Calculated properties

formula; space group; theory; result
Na3Ti2TcO9; P21/c; r²SCAN; formation energy -2.4 eV/atom
CuZnSe2; #122; r²SCAN; net magnetic moment 0.0 μB/atom